Zr3As2O3 (space group Cmcm) / PBEsol / cell volume V (Z = 4) 568.8 Å³
HgSn2Pb3Te6 (space group C2/m, monoclinic) / PBEsol / cell volume V (Z = 2) 755.8 Å³
RbFeVF6 (space group Imma) / PBE+U / cell volume V 598.0 Å³ / number of formula units Z 4
In2SiTe5 (space group C2, monoclinic) / r2SCAN+rVV10 / cell volume V 551.8 Å³ / number of formula units Z 2
Zn2Ni3O8 (space group C2/m) / r2SCAN+U / cell volume V 251.9 Å³ / number of atoms in the cell 26
CdP4 (cadmium tetraphosphide) (space group P2_1/c, monoclinic) / vdW-DF3-opt2 / cell volume V (Z = 2) 205.2 Å³ / volume per atom 20.52 Å³
Bi3Au8Ba3 (space group C2/m, monoclinic) / r2SCAN+rVV10 / cell volume V (Z = 2) 728.0 Å³ / volume per atom 26.00 Å³
Al2GaV6 (space group P-1, triclinic) / r2SCAN / cell volume V (9 atoms) 124.9 Å³
Fe2RuAl3 (space group P4/mmm) / r2SCAN (remark: doubtful: it relaxed to a cell whose proportions differ from the given one's by over 8%) / cell volume V 76.95 Å³ / number of formula units Z 1
Al2CS (space group P-3m1, trigonal) / HSE06 / cell volume V (8 atoms) 133.0 Å³
Y2SeI2 (space group R-3m) / r2SCAN+rVV10 / cell volume V (hexagonal axes) 468.6 Å³ / number of atoms in the cell 15 / volume per atom 31.24 Å³
NbTa2HfC4 (space group P4/mmm, tetragonal) / r2SCAN / cell volume V 91.60 Å³ / number of formula units Z 1 / volume per atom 11.45 Å³
ordered Sn0.5Ge0.25Si0.25 (space group Pmm2, orthorhombic) / PBEsol / cell volume V (4 atoms) 110.7 Å³
AlMnPt2 (space group I4/mmm, tetragonal) / r2SCAN / cell volume V 117.3 Å³ / number of formula units Z 2
SrLi2As2 (space group P2_1/m, monoclinic) / r2SCAN+rVV10 / cell volume V 204.4 Å³ / number of formula units Z 2
Tl2Sr3Cl8 (space group C2/m) / r2SCAN+rVV10 / cell volume V 912.6 Å³ / number of formula units Z 2
Ni3Si (space group Pm-3m) / BEEF-vdW / cell volume V 43.46 Å³ / number of formula units Z 1 / volume per atom 10.86 Å³
Pb2SSe (space group R-3m) / SevenNet-0 (machine-learned potential) / cell volume V (hexagonal axes) 686.0 Å³ / number of formula units Z 6 / volume per atom 28.58 Å³
B2 MgAu (space group Pm-3m) / PET-OMat-S (machine-learned potential) / cell volume V 36.09 Å³ / number of formula units Z 1
TiHfSi2O8 (space group I-4m2, tetragonal) / SevenNet-l3i5 (machine-learned potential) / cell volume V 251.9 Å³ / number of atoms in the cell 24 / volume per atom 10.50 Å³
AlLa2P3 (space group Pnma, orthorhombic) / r2SCAN / cell volume V (Z = 4) 566.6 Å³ / volume per atom 23.61 Å³
Pd2MgNd2 (space group P4/mbm, tetragonal) / r2SCAN / cell volume V (10 atoms) 239.1 Å³ / volume per atom 23.91 Å³
Cd5Be3S8 (space group R3m, rhombohedral) / PBEsol / cell volume V (hexagonal axes) 984.2 Å³ / number of formula units Z 3 / volume per atom 20.50 Å³
ordered Ga0.25Al0.75N (space group P-4m2, tetragonal) / PBE+D4 / cell volume V (8 atoms) 85.23 Å³ / volume per atom 10.65 Å³
Ga5W2 (space group P4/mbm, tetragonal) / r2SCAN / cell volume V (Z = 2) 222.9 Å³
RhWV6 (space group Cmmm, orthorhombic) / r2SCAN / cell volume V 216.5 Å³ / number of atoms in the cell 16
CdI3 (space group Pmmn) / r2SCAN+rVV10 / cell volume V 338.4 Å³ / number of formula units Z 2
epsilon-zirconium dihydride / PBEsol / cell volume V (Z = 2) 53.57 Å³
LiF (lithium fluoride) / PBEsol / cell volume V (8 atoms) 64.37 Å³
AgHSe (space group Aem2) / r2SCAN+D3(BJ) / cell volume V 240.1 Å³ / number of formula units Z 4
PtCu2 (space group Cmcm, orthorhombic) / PBEsol / cell volume V (12 atoms) 152.5 Å³ / volume per atom 12.71 Å³
Ti8Sr8N15 (space group P-4m2, tetragonal) / r2SCAN / cell volume V (Z = 1) 465.3 Å³